DFT results

Task: estimate the r2SCAN+rVV10 result for Ba₃Sn₂As₄ in C2/c.
Answer: band centre from the valence band top (filled shells, As 4s) -9.75 eV, electrons per atom (filled shells, As 4p) 4.4 and band centre from the valence band top (filled shells, As 4p) -1.55 eV

Task: estimate the r2SCAN+U+rVV10 result for TlMgMnCl6 in P-3.
Answer: band centre from the valence band top (filled shells, Cl 3p) -2.34 eV

Task: estimate the r2SCAN+rVV10 result for BaMnPuSe4 in P21/m.
Answer: band centre from the valence band top (filled shells, Pu 5f) -0.72 eV, electrons per atom (filled shells, Se 4p) 4.8 and band centre from the valence band top (filled shells, Se 4p) -2.49 eV

Task: estimate the DFT (r2SCAN) result for CaCuScTeSe2 in Cmcm.
Answer: band centre from the valence band top (filled shells, Te 5p) -3.10 eV, electrons per atom (filled shells, Se 4p) 5.0 and band centre from the valence band top (filled shells, Se 4p) -3.41 eV

Task: estimate the r2SCAN+U+rVV10 result for NaBiMnCl₆ in P3̄1c.
Answer: band centre from the valence band top (filled shells, Cl 3p) -2.00 eV

Q: What does DFT (r2SCAN) give for CdZn₃Al₈S₁₆ in R3m?
A: The band centre from the valence band top (filled shells, S 3p) is -2.42 eV.

Task: estimate the r2SCAN+rVV10 result for CaYAgTe₂Se in Cmcm.
Answer: band centre from the valence band top (filled shells, Te 5p) -2.31 eV, electrons per atom (filled shells, Se 4p) 5.0 and band centre from the valence band top (filled shells, Se 4p) -3.08 eV

Task: estimate the DFT (r2SCAN) result for BaCuPuS₃ in Cmcm.
Answer: band centre from the valence band top (filled shells, Pu 5f) -0.89 eV, electrons per atom (filled shells, S 3p) 4.9 and band centre from the valence band top (filled shells, S 3p) -3.63 eV